First-principles data

r²SCAN gives Ta4Co3Sn4 (P-43m) a unit-cell volume (Z = 1) of 202.1 Å³ and a volume per atom of 18.37 Å³.

PET-OMat-S (machine-learned potential) gives Bi₂Cd₃ZnNa₂K₂Sb₂ (Cm) a unit cell volume of 765.8 Å³, a number of atoms in the cell of 24 and a volume per atom of 31.91 Å³.

GGA-PBE predicts that bcc vanadium metal has a volume of the conventional unit cell (2 atoms) of 27.22 Å³.

r²SCAN predicts that LiZr₄ (C2/m) has a cell volume (10 atoms) of 215.9 Å³ and a volume per atom of 21.59 Å³.

rVV10 predicts that C₆Cl₂N₂S₄ (P2₁/c) has a cell volume of 461.8 Å³, a number of atoms in the cell of 28 and a volume per atom of 16.49 Å³.

GGA-PBEsol predicts that GaNi₂Fe₂ (R3̄m) has a unit cell volume (hexagonal axes) of 169.3 Å³ and a number of atoms in the cell of 15.

HSE gives Nb₂Cu₃O₈ (P1̄) (remark: not the ground state) a unit cell volume of 151.1 Å³ and a number of atoms in the cell of 13.

MACE-MPA-0 (machine-learned potential) predicts that Ni₂CoRuSi₈ (R3̄m) has a unit cell volume (hexagonal axes, 36 atoms) of 494.0 Å³ and a volume per atom of 13.72 Å³.